tetragonal NaHg2InS4 in I-4, no. 82 was studied in r²SCAN+rVV10, where its conventional cell volume (16 atoms) equals 414.1 Å³.

Within PBEsol, WTiSiGe3 in Amm2 is found to have a volume of the unit cell (12 atoms) of 177.3 Å³.

tetragonal Rb3MnO4 in I-42m, no. 121 was studied in PBEsol, where its cell volume V (16 atoms) equals 326.1 Å³.

Within PBEsol, rhombohedral Mn2Pd4InSb in R-3m, no. 166 is found to have a cell volume V (hexagonal axes) of 380.5 Å³, a number of formula units Z of 3 and a volume per atom of 15.85 Å³.

Within r2SCAN, K2Ta5N8 in P2/m is found to have a volume of the unit cell of 189.6 Å³ and a number of atoms in the cell of 15.

ilmenite-type SnMnO3 was studied in PBEsol, where its volume of the conventional unit cell (hexagonal axes) equals 357.9 Å³ and its number of atoms in the cell equals 30.

Within SevenNet-l3i5 (machine-learned potential), rhombohedral Ba2CuZn in R3m, no. 160 is found to have a unit cell volume (hexagonal axes, 12 atoms) of 471.4 Å³ and a volume per atom of 39.29 Å³.

Ba3SeTe2 in P-3m1 was studied in HSE06, where its cell volume V (6 atoms) equals 247.0 Å³.

Within PBEsol, triclinic ZrPbSi3Ge5 in P1, no. 1 is found to have a unit cell volume (10 atoms) of 210.1 Å³.

Cu in Fm-3m was studied in PBEsol, where its unit cell volume (4 atoms) equals 45.21 Å³.

Cu3Ge in Pm-3m was studied in r²SCAN+D3(BJ), where its cell volume (4 atoms) equals 48.82 Å³.

orthorhombic LiSr2CuP2 in Pmmn, no. 59 was studied in r2SCAN, where its cell volume V equals 257.4 Å³ and its number of atoms in the cell equals 12.

ScNi2Si2 in I4/mmm was studied in r2SCAN, where its conventional cell volume (10 atoms) equals 137.2 Å³.

Within r²SCANh, orthorhombic Ga2AlInP4 in Amm2, no. 38 is found to have a unit-cell volume of 343.8 Å³ and a number of atoms in the cell of 16.

Within r²SCAN+D3(BJ), monoclinic Sb2S3 in P2_1/c, no. 14 is found to have a conventional cell volume of 521.3 Å³, a number of formula units Z of 4 and a volume per atom of 26.07 Å³.

monoclinic SrTaP2O8 in C2/m, no. 12 was studied in r²SCAN+D3(BJ)-ATM, where its volume of the unit cell equals 322.2 Å³ and its number of atoms in the cell equals 24.

Within r2SCAN, rhombohedral BaSnF6 in R-3, no. 148 is found to have a cell volume (hexagonal axes) of 350.9 Å³ and a number of formula units Z of 3.

Within LDA, fluorite-type PtAl2 in Fm-3m is found to have a cell volume (12 atoms) of 201.2 Å³.

tetragonal SnGe4S2Te3 in I4mm, no. 107 was studied in r2SCAN, where its conventional cell volume equals 524.1 Å³, its number of atoms in the cell equals 20 and its volume per atom equals 26.20 Å³.

Within r²SCAN+D3(BJ), trigonal Ag5Cu4 in P31m, no. 157 is found to have a cell volume V of 130.5 Å³ and a number of atoms in the cell of 9.

Within PBEsol, tetragonal BaCuNiP4 in I-4m2, no. 119 is found to have a volume of the conventional unit cell of 248.3 Å³, a number of formula units Z of 2 and a volume per atom of 17.74 Å³.

Within r2SCAN, orthorhombic YCu6Al6 in Immm, no. 71 is found to have a unit cell volume (Z = 2) of 370.8 Å³ and a volume per atom of 14.26 Å³.

BaHSi2B2O8F in P1 was studied in r2SCAN, where its unit cell volume (Z = 1) equals 159.3 Å³ and its volume per atom equals 10.62 Å³.

Within PBEsol, hexagonal LaInGe in P-6m2, no. 187 is found to have a unit cell volume of 77.65 Å³, a number of atoms in the cell of 3 and a volume per atom of 25.88 Å³.